{"formula": "Sr₅As₃F", "sg": "I4/mcm", "xc": "r2SCAN+rVV10", "hydrostatic pressure coefficient of the energy gap [meV/GPa]": 53.9, "computed volume deformation potential of the band gap aV [eV]": -2.30, "computed direct-gap volume deformation potential aV [eV]": -2.30, "B [GPa]": 42.7}